{"formula": "NbO4Ta", "sg": "P-421m", "xc": "PET-OMat-S (machine-learned potential)", "unit cell volume [Å³]": 145.4, "number of atoms in the cell": 12}
{"formula": "CoMgZn12", "sg": "C2/m", "xc": "r2SCAN", "unit cell volume [Å³]": 398.7, "number of atoms in the cell": 28}